{"formula": "CaSeO3", "sg": "P2_1/c", "xc": "r²SCAN", "ε_inf": 3.28, "ionic contribution to the dielectric constant": 5.47, "index of refraction (n)": 1.81, "double refraction": 0.130, "sub-gap reflectivity R": 0.083, "electronic polarisability [Å³ per formula unit]": 7.30}
{"formula": "MgFeSi2O6", "sg": "C2/c", "xc": "r2SCAN+U and HSE06", "ε_inf": 2.85, "ionic contribution to the dielectric constant": 4.15, "index of refraction (n)": 1.69, "double refraction": 0.011, "sub-gap reflectivity R": 0.066, "electronic polarisability [Å³ per formula unit]": 10.1, "measured": "MgFeSi2O6 (phase not stated): refractive index = 1.7079 (at 589 nm, least principal value)"}
{"formula": "Fe2P2O7", "sg": "P-1", "xc": "HSE06", "ε_inf": 2.99, "index of refraction (n)": 1.73, "double refraction": 0.030, "sub-gap reflectivity R": 0.072, "electronic polarisability [Å³ per formula unit]": 11.7}
{"formula": "double perovskite Ba2DyNbO6", "xc": "HSE06", "ε_inf": 4.22, "index of refraction (n)": 2.05, "double refraction": 0.000, "sub-gap reflectivity R": 0.119, "electronic polarisability [Å³ per formula unit]": 18.7}
{"formula": "TlTbSe2", "sg": "R-3m", "xc": "r2SCAN and r2SCAN+rVV10", "ε_inf": 7.48, "ionic contribution to the dielectric constant": 13.5, "index of refraction (n)": 2.73, "double refraction": 0.114, "sub-gap reflectivity R": 0.216, "electronic polarisability [Å³ per formula unit]": 18.7}
{"formula": "anti-K2NiF4-type Sr4Sb2O", "xc": "HSE06", "ε_inf": 7.03, "index of refraction (n)": 2.65, "double refraction": 0.088, "sub-gap reflectivity R": 0.204, "electronic polarisability [Å³ per formula unit]": 33.7}
{"formula": "CsOH", "sg": "Pnma", "xc": "HSE06", "ε_inf": 2.68, "index of refraction (n)": 1.64, "double refraction": 0.008, "sub-gap reflectivity R": 0.058, "electronic polarisability [Å³ per formula unit]": 4.77}
{"formula": "BaLaAuS3", "sg": "Cmcm", "xc": "HSE06", "ε_inf": 6.06, "index of refraction (n)": 2.46, "double refraction": 0.177, "sub-gap reflectivity R": 0.178, "electronic polarisability [Å³ per formula unit]": 23.0}
{"formula": "Sr5CaSb4", "sg": "C2/m", "xc": "r2SCAN and r2SCAN+rVV10", "remark": "has imaginary modes", "ε_inf": 8.64, "index of refraction (n)": 2.94, "double refraction": 0.299, "sub-gap reflectivity R": 0.242, "electronic polarisability [Å³ per formula unit]": 64.8, "wavenumber of the highest-lying longitudinal polar phonon [1/cm]": 179}
{"formula": "HfTe2S6", "sg": "C2/m", "xc": "r2SCAN and r2SCAN+rVV10", "remark": "has imaginary modes", "ε_inf": 11.5, "index of refraction (n)": 3.40, "double refraction": 1.600, "sub-gap reflectivity R": 0.297, "electronic polarisability [Å³ per formula unit]": 40.7, "wavenumber of the highest-lying longitudinal polar phonon [1/cm]": 317}
{"formula": "Cs2Fe2P3O8F7", "sg": "Aea2", "xc": "HSE06", "ε_inf": 2.39, "index of refraction (n)": 1.55, "double refraction": 0.067, "sub-gap reflectivity R": 0.046, "electronic polarisability [Å³ per formula unit]": 26.4}
{"formula": "perite (PbBiO2Cl)", "xc": "r²SCAN", "ε_inf": 5.20, "ionic contribution to the dielectric constant": 21.5, "index of refraction (n)": 2.28, "double refraction": 0.122, "sub-gap reflectivity R": 0.152, "electronic polarisability [Å³ per formula unit]": 13.7}